Calculated properties

| Compound | Space group | Case | Method | Remark | Result |
|---|---|---|---|---|---|
| TaZr₃C₄ | Pm-3m | on the lattice of TaTi3C4 | r2SCAN | - | average DOS within approximately ±0.2 eV of the Fermi level 0.185 states/eV per atom |
| Ba3NiPt5 | P-3m1 | - | r2SCAN | - | magnetic moment 0.0 μB/atom |
| YPtAuGa₂ | P4/nmm | - | r2SCAN | - | B_0 125 GPa |
| Ba2Sr2Bi2O | I4/mmm | (210) surface, ending in Ba2Sr2Bi2O over Ba2Sr2Bi2O, from the bulk band edges | r²SCAN+rVV10 | - | surface ionization potential (IP) 3.2 eV |
| KGaSnS₄ | P-1 | - | r²SCAN+rVV10 | - | Bader partial charge averaged over K sites 0.86 e; Bader partial charge averaged over Ga sites 1.30 e; Bader partial charge averaged over Sn sites 1.59 e; Bader partial charge averaged over S sites -0.94 e |
| lanthanum orthophosphate | P2₁/c | at 300 K | r2SCAN | - | frequency at which the normalised accumulated lattice thermal conductivity for 100 nm crystallites reaches 50% 70 cm-1; frequency at which the normalised accumulated lattice thermal conductivity for 100 nm crystallites reaches 90% 247 cm-1 |
| BaAgSn | P4/nmm | - | SevenNet-l3i5 (machine-learned potential) | - | B_0 29 GPa |
| AlCrS₃ | Pnma | - | r2SCAN | - | electron effective mass m_n* (density of states) 4.1 m_e; CB effective density of states at room temperature 2.1e+20 cm^-3; energy of the next same-spin conduction band above the lowest conduction band 0.00 eV; effective mass of holes 2.5 m_e; valence band DOS mass 5.5 m_e; effective valence band density of states (300 K) 3.2e+20 cm^-3 |
| BaLaCuF7 | P-1 | - | r2SCAN | - | volume 15 Å3/atom |
| Ag₂Ga₂SSe₃ | C2 | +1.6% biaxial strain in the (001) plane | DD-r²SCANH | - | calculated band gap 1.7 eV |
| disodium oxide | Fm-3m | conduction electrons | HSE06 + spin-orbit coupling | - | thermopower at 600 K for a doping level of 1e+18 cm⁻³ -458 uV/K; thermopower at 600 K for a doping level of 1e+19 cm⁻³ -264 uV/K; thermopower at 600 K for a doping level of 1e+20 cm⁻³ -100 uV/K |
| Cu3Zn2Ga | Cmmm | - | r2SCAN | - | elastic tensor component C44 94.9 GPa; elastic tensor component C55 96.6 GPa; elastic tensor component C66 15.1 GPa |
| In₂UMoO₈ | Cmmm | - | r²SCAN+U | - | formation energy -2.4 eV per atom |
| silicon | - | Ni_Si center | r²SCAN with HSE06 band edges | further charges may be stable | unpaired-spin count for q = 0 0.00; unpaired-spin count for q = -1 1 |
| ZrTa₂ | P6₃/mmc | Hf_Ta center (6-fold site), 1 in 24 | r2SCAN | - | average DOS within approximately ±0.4 eV of the Fermi level 1.452 states/eV per atom |
| LiH₂Cl | Amm2 | - | r²SCAN+rVV10 | - | absolute value of the nuclear quadrupole coupling constant of hydrogen 0.215 MHz; highest H NQR frequency 0.164 MHz; V_zz(Cl) -3.29 ×10²¹ V/m²; electric field gradient asymmetry η at the chlorine nucleus 0.15; absolute value of the nuclear quadrupole coupling constant of chlorine 6.50 MHz; highest Cl NQR frequency 3.26 MHz |